Calculated properties

Cr3Na2Te2Se4 (C2/m) was studied in DFT-r2SCAN, where its magnetisation equals 0.37 T and its spin polarisation at Fermi level equals 55 %.
HfNH (F-43m) was studied in DFT-r2SCAN, where its nearest neighbours (Hf–H) equals 2.15 Å and its nearest neighbours (Hf–N) equals 2.15 Å.
Within r²SCAN+rVV10, Cu2GeTe2Se (Imm2) is found to have a states at the Fermi level of 0.20 per eV per atom.
Within r²SCAN+rVV10, Ba2ZrSe2S2 (I4/mmm) is found to have a mean Bader basin volume (Ba) of 27.7 Å³, a mean Bader basin volume (Zr) of 12.2 Å³, a mean Bader basin volume (Se) of 40.8 Å³ and a mean Bader basin volume (S) of 26.6 Å³.